First-principles data

Within HSE06+D3, TiSn$_{2}$S$_{4}$Se$_{2}$ in Cm, #8 is found to have an average distance from the Ti site to its 6 nearest neighbors of 2.481 Å.